Calculated properties

DFT-r2SCAN predicts that tetragonal La2Zn4Al3Ge (P-4m2) has a bare plasma frequency ωpl of 3.67 eV, a r.m.s. Fermi speed of 6.27 ×10⁵ m/s, a product of electrical resistivity ρ and carrier mean free path λ of 25.0 ×10⁻¹⁶ Ω m², an ωp,min of 2.62 eV, a ħω_p (max) of 4.09 eV and a figure of merit ρλ along the optimal transport axis of 21.4 ×10⁻¹⁶ Ω m². DFT-r2SCAN gives rhombohedral Ca2Y2Zn3 (R-3m) a bare plasma frequency ωpl of 2.06 eV, a r.m.s. Fermi speed of 3.23 ×10⁵ m/s, a product of electrical resistivity ρ and carrier mean free path λ of 41.5 ×10⁻¹⁶ Ω m², an ωp,min of 1.88 eV, a ħω_p (max) of 2.15 eV and a figure of merit ρλ along the optimal transport axis of 37.2 ×10⁻¹⁶ Ω m². DFT-r2SCAN gives orthorhombic Ta4PtC2 (Cmcm) a bare plasma frequency ωpl of 3.41 eV, a r.m.s. Fermi speed of 4.14 ×10⁵ m/s, a product of electrical resistivity ρ and carrier mean free path λ of 19.4 ×10⁻¹⁶ Ω m², an ωp,min of 2.36 eV, a ħω_p (max) of 4.69 eV and a figure of merit ρλ along the optimal transport axis of 11.5 ×10⁻¹⁶ Ω m². DFT-r2SCAN predicts that orthorhombic V4WRu3 (Pmmm) has a bare plasma frequency ωpl of 4.66 eV, a r.m.s. Fermi speed of 3.52 ×10⁵ m/s, a product of electrical resistivity ρ and carrier mean free path λ of 9.02 ×10⁻¹⁶ Ω m², an ωp,min of 4.04 eV, a ħω_p (max) of 5.00 eV and a figure of merit ρλ along the optimal transport axis of 7.85 ×10⁻¹⁶ Ω m².